Computed values

Calculations on RbHg2MnBr8 (space group P-1) with r²SCAN+U+rVV10 yield a N_V (300 K) of 5.3e+19 cm⁻³, a splitting between the top valence band and the next same-spin band of 0.12 eV and a magnitude of the VBM offset between spin channels of 0.24 eV.

Calculations on Ho3Rh9Sn3Si2 (space group P-62m) with DFT (r2SCAN) yield an unscreened Drude plasma frequency ħω_p of 2.44 eV, a minimum unscreened ħω_p over polarizations of 1.38 eV, a position of the lowest plasmon resonance of 17.92 eV, a solar energy absorption of an opaque layer of 44 %, a T_lum (film thickness 10 nm) of 25 % and a width of the energy range where the principal components of Re ε differ in sign of 0.00 eV.

With DFT (r2SCAN), we obtain for a ScNi2(111) slab (space group Fd-3m) (outermost layer Sc, subsurface Ni and, on the other side, outermost layer 3 Ni, subsurface Sc) a surface energy γ̄ (mean of top and bottom surfaces) of 2.13 J m⁻² and an isotropic part of the mean tensile surface stress of 1.5 N/m.

With DFT (PBEsol), we obtain for SrCoPdGa (space group Pmm2) (1/1 SL) a mean atomic volume of 20 Å³ per atom.

Calculations on Ca2LaS3 (space group P-3m1) with PET-OMat-S (machine-learned potential) (remark: without LO-TO splitting) yield a maximum zone-center phonon frequency (no LO-TO splitting) of 290 cm^-1.

With DFT (r2SCAN), we obtain for YTiNbO6 (space group P21/c) a distance to the convex hull of 7 meV/atom, a cohesive energy of 7.00 eV atom⁻¹ and a calculated density of 5.12 g/cc.

With MACE-MPA-0+D3(BJ) (machine-learned potential), we obtain for AgBGeO4 (space group I-4) a mean atomic volume of 12 Å³ per atom.

With r²SCAN with HSE06 band edges, we obtain for a H vacancy defect (Vac_H) in β-NaBH4 (space group P42/nmc) (in equilibrium with the competing phases the host would decompose into) a defect formation energy E^f for a mid-gap Fermi level of 1.18 eV.